Task: estimate the r2SCAN result for AuPt2La in #123.
Answer: unit cell volume (4 atoms) 78.16 Å³

Task: estimate the PBEsol result for Au4Br3Cl in #44.
Answer: unit-cell volume 432.6 Å³ and number of atoms in the cell 16

Task: estimate the r2SCAN result for monoclinic diarsenic tritelluride.
Answer: cell volume 616.2 Å³ and number of formula units Z 4

Task: estimate the PET-OMat-S (machine-learned potential) result for NbTiSr2O6 in #225.
Answer: cell volume (40 atoms) 519.5 Å³